Simulation summary

Crystal & Symmetry & Theory & Remark & Result \\
\hline
triclinic S$_{3}$Se$_{2}$TeZn$_{6}$ & P1, No. 1 & PET-MAD-S 1.6 (machine-learned potential) & - & volume of the unit cell (Z = 1) 263.8 Å³; volume per atom 21.98 Å³ \\
rhombohedral BiS$_{2}$Tl & R$\bar{3}$m, No. 166 & DFT-PBE & - & volume of the conventional unit cell (hexagonal axes) 334.1 Å³; number of atoms in the cell 12; volume per atom 27.84 Å³ \\
filled skutterudite CeFe4P12 & Im-3 & DFT-r2SCAN & - & unit cell volume (34 atoms) 467.5 Å³ \\
tetragonal AlMoNb$_{2}$ & P4/mmm, No. 123 & MS1 & - & cell volume 67.00 Å³; number of atoms in the cell 4 \\
triclinic C$_{18}$H$_{20}$Li$_{2}$O$_{12}$ & P$\bar{1}$, No. 2 & r²SCAN+rVV10 & - & unit-cell volume (52 atoms) 460.2 Å³ \\
cubic Np & Im$\bar{3}$m, No. 229 & DFT-HSE06 & - & unit cell volume 33.11 Å³; number of atoms in the cell 2 \\
RhNiAl & P3m1 & DFT-r2SCAN & doubtful & unit cell volume 78.73 Å³; number of formula units Z 2; volume per atom 13.12 Å³ \\
orthorhombic MnSiTi & Pnma, No. 62 & DFT-r2SCAN & - & unit-cell volume (Z = 4) 169.8 Å³ \\
monoclinic Li$_{2}$O$_{3}$Zr & - & DFT-r2SCAN & - & conventional cell volume (24 atoms) 242.6 Å³ \\
orthorhombic As$_{5}$In$_{8}$P$_{3}$ & Amm2, No. 38 & DFT-PBEsol & - & volume of the conventional unit cell (32 atoms) 868.9 Å³ \\
trigonal Al$_{2}$Ni & P$\bar{3}$m1, No. 164 & DFT-PBEsol & - & volume of the conventional unit cell 40.50 Å³; number of formula units Z 1 \\
rhombohedral N$_{5}$NbTi$_{4}$ & R$\bar{3}$m, No. 166 & PET-OMAD-S (machine-learned potential) & - & unit-cell volume (hexagonal axes) 285.8 Å³; number of atoms in the cell 30 \\
orthorhombic Al$_{2}$Si$_{2}$Sr$_{3}$ & Immm, No. 71 & DFT-PBEsol & - & conventional cell volume 378.6 Å³; number of formula units Z 2 \\
orthorhombic Au$_{2}$PdSe$_{6}$Si$_{2}$ & Pbam, No. 55 & r²SCAN+rVV10 & - & unit cell volume (22 atoms) 553.1 Å³ \\
tetragonal IrLaSi$_{3}$ & I4mm, No. 107 & DFT-r2SCAN & - & conventional cell volume 181.5 Å³; number of formula units Z 2 \\
cubic BN & Fm$\bar{3}$m, No. 225 & revPBE+D3(BJ) & - & unit cell volume 41.71 Å³; number of formula units Z 4 \\
rhombohedral Al$_{6}$InSb$_{7}$ & R3m, No. 160 & RPBE & - & conventional cell volume (hexagonal axes) 1344 Å³; number of atoms in the cell 42; volume per atom 32.00 Å³ \\
KF & F-43m & r²SCANh & - & cell volume 202.6 Å³; number of formula units Z 4 \\
orthorhombic O$_{6}$Sb$_{2}$Se & Ccce, No. 68 & SevenNet-l3i5 (machine-learned potential) & - & conventional cell volume (36 atoms) 482.8 Å³ \\
tetragonal Cl$_{6}$K$_{2}$Sn & - & DFT-r2SCAN & - & unit cell volume 501.7 Å³; number of formula units Z 2 \\
monoclinic NbTcTi$_{4}$ & C2/m, No. 12 & DFT-PBEsol & - & conventional cell volume 193.0 Å³; number of formula units Z 2 \\
orthorhombic K$_{4}$P$_{2}$Zn & C222$_{1}$, No. 20 & DFT-r2SCAN & - & conventional cell volume 878.3 Å³; number of atoms in the cell 28 \\
monoclinic InNb$_{3}$O$_{6}$ & P2$_{1}$/c, No. 14 & DFT-r2SCAN & - & cell volume (80 atoms) 1090 Å³ \\
Lu2O3 & Ia-3 & DFT-r2SCAN & - & volume of the conventional unit cell (Z = 16) 1122 Å³; volume per atom 14.02 Å³ \\
CeY3Pa4C8 & R-3m & DFT-HSE06 & - & volume of the conventional unit cell (hexagonal axes) 792.5 Å³; number of formula units Z 3 \\
orthorhombic Ge$_{3}$Os$_{2}$Y$_{3}$ & Cmcm, No. 63 & DFT-r2SCAN & - & unit cell volume 641.9 Å³; number of formula units Z 4 \\
tetragonal Li$_{2}$RaS$_{4}$Sn & I$\bar{4}$2m, No. 121 & DFT-r2SCAN & - & unit-cell volume 399.8 Å³; number of atoms in the cell 16; volume per atom 24.99 Å³ \\
cubic HfReTaZn & F$\bar{4}$3m, No. 216 & MACE-MPA-0 (machine-learned potential) & - & volume of the conventional unit cell (16 atoms) 267.5 Å³ \\
Hf2ZrTiSe8 & P3m1 & HSE06+D3(BJ) & - & unit cell volume (12 atoms) 276.0 Å³; volume per atom 23.00 Å³ \\
tetragonal AlFeMn & P4/nmm, No. 129 & PET-OMat-S (machine-learned potential) & - & conventional cell volume (6 atoms) 70.57 Å³; volume per atom 11.76 Å³ \\
L21 Ni$_{2}$SnZr & - & r²SCANh & - & unit cell volume (16 atoms) 244.0 Å³ \\
In2Ga5N7 & R3m & DFT-r2SCAN & - & unit cell volume (hexagonal axes, Z = 3) 526.5 Å³ \\